Task: estimate the r2SCAN+rVV10 result for monoclinic Ni2TaTe3 (P21/m, No. 11).
Answer: crystal density 8.28 g/cm3, decomposition energy (negative if stable) 2 meV/atom, atomization energy per atom 4.66 eV/atom and Fermi-level density of states 0.38 per eV per atom

Q: What does r²SCAN give for hexagonal NiMn2Sb2 (P-6m2, No. 187)?
A: The crystal density is 7.54 g/cm3, the decomposition energy (negative if stable) is 140 meV/atom, the atomization energy per atom is 3.42 eV/atom and the Fermi-level density of states is 0.39 per eV per atom.

Task: estimate the r²SCAN result for cubic ZrFe2Sb (Fm-3m, No. 225).
Answer: crystal density 8.69 g/cm3, decomposition energy (negative if stable) 299 meV/atom, atomization energy per atom 4.50 eV/atom and Fermi-level density of states 0.32 per eV per atom

Q: What does r2SCAN+rVV10 give for LaCu4PO (P-3m1)?
A: The crystal density is 7.33 g/cm3, the decomposition energy (negative if stable) is 36 meV/atom, the atomization energy per atom is 4.99 eV/atom and the Fermi-level density of states is 0.29 per eV per atom.

Q: What does r²SCAN give for rhombohedral Tl2HgAu4 (R-3m, No. 166)?
A: The crystal density is 14.58 g/cm3, the atomization energy per atom is 2.62 eV/atom and the Fermi-level density of states is 0.379 per eV per atom.

Task: estimate the r²SCAN result for LaSbO4 (P2/c).
Answer: crystal density 6.37 g/cm3 and atomization energy per atom 5.51 eV/atom

Q: What does GGA-PBE give for Hf2GeO6 (P-1)?
A: The crystal density is 8.54 g/cm3, the decomposition energy (negative if stable) is 30 meV/atom and the atomization energy per atom is 6.74 eV/atom.

Q: What does r2SCAN+rVV10 give for monoclinic BiMn2UN (P21/m, No. 11)?
A: The crystal density is 10.09 g/cm3, the decomposition energy (negative if stable) is 79 meV/atom, the atomization energy per atom is 4.69 eV/atom and the Fermi-level density of states is 0.75 per eV per atom.